First-principles data

NaAgRe$_2$O$_8$ [No. 82]; r2SCAN+rVV10; ΔH$_f$: -1.71 eV atom⁻¹